DFT results

Calculations on RhSeCl (P63mc, No. 186) with r2SCAN+rVV10 yield a layer exfoliation energy of 19.5 meV/Å^2.
With optB86b-vdW, we obtain for Tm2SiI2 (R-3m, No. 166) (remark: 4f levels left out) a layer exfoliation energy of 17.4 meV/Å^2, a monolayer ionization potential of 4.58 eV, a computed E_g(monolayer) − E_g(bulk) of 0.00 eV and a vacuum potential step across an isolated monolayer of 0.00 eV.
Calculations on ZrO(CN2) (Imm2, No. 44) with rev-vdW-DF2 yield a layer exfoliation energy of 12.4 meV/Å^2.
Calculations on Li2TcI6 (R-3, No. 148) with r2SCAN+rVV10 yield a layer exfoliation energy of 13.6 meV/Å^2.
With r2SCAN+rVV10, we obtain for BiTe2 (C2/m, No. 12) a layer exfoliation energy of 20.0 meV/Å^2.
Calculations on TlSbO3 (P-31c, No. 163) with r2SCAN+rVV10 yield a layer exfoliation energy of 17.0 meV/Å^2.
Calculations on 1T-palladium disulfide (P-3m1, No. 164) with r2SCAN+rVV10 yield a layer exfoliation energy of 23.0 meV/Å^2.
Calculations on ZnAlSbI (P-3m1, No. 164) with r2SCAN+D4 yield a layer exfoliation energy of 9.6 meV/Å^2.
With optB86b-vdW, we obtain for Zr3ICl2 (C2/m, No. 12) a layer exfoliation energy of 18.3 meV/Å^2.
With vdW-DF-cx, we obtain for 2H-lead iodide (P-3m1, No. 164) a layer exfoliation energy of 12.8 meV/Å^2.
Calculations on tantalum oxytrifluoride (R3m, No. 160) with r2SCAN+rVV10 yield a layer exfoliation energy of 10.9 meV/Å^2.
With r2SCAN+rVV10, we obtain for aluminum arsenite (R-3, No. 148) a layer exfoliation energy of 15.5 meV/Å^2.
With optB86b-vdW, we obtain for Ta2BSe2 (P-3m1, No. 164) a layer exfoliation energy of 26.2 meV/Å^2.
With optB86b-vdW, we obtain for tin selenohypodiphosphate (R-3, No. 148) a layer exfoliation energy of 18.5 meV/Å^2.
With r2SCAN+U+rVV10, we obtain for CrOCl2 (Immm, No. 71) a layer exfoliation energy of 15.9 meV/Å^2.
With rev-vdW-DF2, we obtain for CsKO (R-3m, No. 166) a layer exfoliation energy of 8.2 meV/Å^2.
With r2SCAN+U+rVV10, we obtain for cobalt(III) oxide (C2/m, No. 12) a layer exfoliation energy of 28.8 meV/Å^2.
With optB86b-vdW, we obtain for yttrium oxychloride (Pmmn, No. 59) a layer exfoliation energy of 14.8 meV/Å^2.
Calculations on orthorhombic PdSe2 (Pbca) with r2SCAN+rVV10 yield a layer exfoliation energy of 26.4 meV/Å^2, a monolayer ionization potential of 5.61 eV, an areal magnetization of an isolated monolayer of 0 μB per nm², a computed offset of the lowest direct gap above the band gap E_g in a free-standing single layer of 0.09 eV and a computed E_g(monolayer) − E_g(bulk) of 1.61 eV.
With optB86b-vdW, we obtain for Cu2ZrBr6 (P-3, No. 147) a layer exfoliation energy of 18.6 meV/Å^2.
Calculations on titanium trichloride (C2/m, No. 12) with r2SCAN+rVV10 yield a layer exfoliation energy of 12.1 meV/Å^2 and an exfoliation energy without dispersion correction of 2.1 meV/Å^2.
Calculations on molybdenum sulfide selenide (R-3m, No. 166) with r2SCAN+D4 yield a layer exfoliation energy of 19.8 meV/Å^2.
Calculations on ditellurium bromide (P4/nmm, No. 129) with r2SCAN+rVV10 yield a layer exfoliation energy of 13.7 meV/Å^2.
Calculations on Dy2CBr2 (R-3m, No. 166) with optB86b-vdW yield a layer exfoliation energy of 18.5 meV/Å^2.